[DFT-r2SCAN] Mg7Ir2Au2 in P-1, triclinic: formation energy per atom = -0.39 eV atom⁻¹